Calculated properties

When Zn2CdTe3 (space group #9) is calculated with r2SCAN with spin–orbit coupling, the Seebeck coefficient at zero doping and 900 K with 1/τ(E) ∝ DOS(E) is -738 μV K⁻¹.
We ran HSE06 with spin–orbit coupling on BaCaAg2P2 (space group P-3m1) and found that its Seebeck coefficient at zero doping and 300 K with 1/τ(E) ∝ DOS(E) is 896 μV K⁻¹, its Seebeck coefficient at zero doping and 600 K with 1/τ(E) ∝ DOS(E) is 479 μV K⁻¹ and its Seebeck coefficient at zero doping and 900 K with 1/τ(E) ∝ DOS(E) is 335 μV K⁻¹.
When ordered Mg0.5Zn0.5SiP2 (space group #82) is calculated with r2SCAN with spin–orbit coupling, the Seebeck coefficient at zero doping and 900 K with 1/τ(E) ∝ DOS(E) is -818 μV K⁻¹.
We ran HSE06 with spin–orbit coupling on ScBiS3 (space group #11) and found that its Seebeck coefficient at zero doping and 900 K with 1/τ(E) ∝ DOS(E) is 86 μV K⁻¹.
When BaCdAsF (space group P4/nmm) is calculated with r2SCAN with spin–orbit coupling, the Seebeck coefficient at zero doping and 600 K with 1/τ(E) ∝ DOS(E) is -932 μV K⁻¹ and the Seebeck coefficient at zero doping and 900 K with 1/τ(E) ∝ DOS(E) is -641 μV K⁻¹.
We ran HSE06 with spin–orbit coupling on Ba5Hf4S13 (space group I4/mmm) and found that its Seebeck coefficient at zero doping and 900 K with 1/τ(E) ∝ DOS(E) is -779 μV K⁻¹.
When MgCa2SbN (space group #123) is calculated with r2SCAN with spin–orbit coupling (remark: The undoped crystal's own electrons and holes change the coefficient by 10 μV/K or more up to 10¹⁹ per cm³ at 300 K, up to 10¹⁹ at 600 K and up to 10²⁰ at 900 K, and the second set's often at heavier doping and lower temperature too. Those values hang on the gap, and on giving electrons and holes the same relaxation time. r2SCAN usually makes a gap too narrow. HSE06 gives these bands a gap of 0.05 eV), the Seebeck coefficient at zero doping and 300 K with 1/τ(E) ∝ DOS(E) is -32 μV K⁻¹, the Seebeck coefficient at zero doping and 600 K with 1/τ(E) ∝ DOS(E) is -7 μV K⁻¹ and the Seebeck coefficient at zero doping and 900 K with 1/τ(E) ∝ DOS(E) is -10 μV K⁻¹.
We ran HSE06 with spin–orbit coupling on alpha-MoSi2 and found that its Seebeck coefficient at zero doping and 300 K with 1/τ(E) ∝ DOS(E) is 5 μV K⁻¹, its Seebeck coefficient at zero doping and 600 K with 1/τ(E) ∝ DOS(E) is 9 μV K⁻¹ and its Seebeck coefficient at zero doping and 900 K with 1/τ(E) ∝ DOS(E) is 10 μV K⁻¹.